First-principles data

SnSi₅C₆ (P4̄m2, No. 115)
functional: PET-MAD-S 1.6 (machine-learned potential)
cell volume V: 134.5 Å³
number of atoms in the cell: 12

rock-salt lanthanum monosulfide
functional: SCAN
cell volume V: 202.8 Å³
number of formula units Z: 4

Mo₃Ti₃CN₂ (P31m, No. 157)
functional: r²SCAN+D3(BJ)-ATM
cell volume V: 109.7 Å³
number of atoms in the cell: 9

AlTi₃C (Pm3̄m, No. 221)
functional: LDA
cell volume V: 69.28 Å³
number of atoms in the cell: 5
volume per atom: 13.86 Å³

Nb6CN2 (P-31m)
functional: HSE06
cell volume V: 120.7 Å³
number of atoms in the cell: 9

Sn₈CrZn₇Cu₁₆S₃₂ (C2, No. 5)
functional: HSEsol
cell volume V: 2504 Å³
number of atoms in the cell: 128

PdRbCsSe₂ (Imm2, No. 44)
functional: PET-OMat-S (machine-learned potential)
cell volume V: 321.3 Å³
number of atoms in the cell: 10
volume per atom: 32.13 Å³

KNaS (F4̄3m, No. 216)
functional: LDA
cell volume V (12 atoms): 320.9 Å³
volume per atom: 26.75 Å³

Cu₅Pt₂Mn (Pbam, No. 55)
functional: r2SCAN
cell volume V: 205.8 Å³
number of atoms in the cell: 16

Tl₂TeBr₆ (Fm3̄m, No. 225)
functional: r²SCAN+rVV10
cell volume V: 1168 Å³
number of formula units Z: 4

Pb4SeTe3 (P3m1)
functional: PET-OMAD-S (machine-learned potential)
remark: doubtful
cell volume V (8 atoms): 318.8 Å³

BaCu2SnTe4 (P3121)
functional: r²SCAN+rVV10
cell volume V: 765.6 Å³
number of formula units Z: 3

Ni₂Au (I4/mmm, No. 139)
functional: PBEsol
cell volume V: 75.92 Å³
number of atoms in the cell: 6

μ-Co₆Ta₇
functional: PBEsol
cell volume V (hexagonal axes, Z = 3): 540.0 Å³
volume per atom: 13.85 Å³

pyrite-type palladium(II) fluoride
functional: PET-OMat-S (machine-learned potential)
cell volume V (12 atoms): 156.3 Å³
volume per atom: 13.03 Å³

Ru₄Zr₂HfGe₂Si₂ (Immm, No. 71)
functional: SOGGA
cell volume V (Z = 2): 342.4 Å³